Simulation summary

formula  symmetry  functional  remark  total magnetic moment per formula unit [μB]
TiHf<sub>5</sub>N<sub>5</sub>  #12  DFT (r2SCAN)  -  0.00
NiFe<sub>2</sub>  #65  WC  another spin order may be lower  5.59
Co<sub>4</sub>CaB<sub>4</sub>  #86  DFT (r2SCAN)  -  0.9
AlGa<sub>2</sub>InAs<sub>4</sub>  #121  r²SCAN+rVV10  -  0.00
CsMnNpS3  P21/m  r²SCAN+rVV10  -  0.00
antiferroelectric ZrPbO<sub>3</sub>  -  BEEF-vdW  -  0.00
CoAs<sub>2</sub>O<sub>6</sub>  #162  HISS  not the ground state  3.00
CuGa3Se5  P1  r²SCAN+rVV10  -  0.00
Pt<sub>2</sub>Ni<sub>5</sub>Ge  #71  DFT (r2SCAN)  -  3.56
Nb5V5Si6  Pm  DFT (r2SCAN)  -  1.31
Hg<sub>3</sub>Na<sub>5</sub>  #65  DFT (PBE)  -  0.00
AlLiPo<sub>2</sub>  #115  r²SCAN+rVV10  -  0.00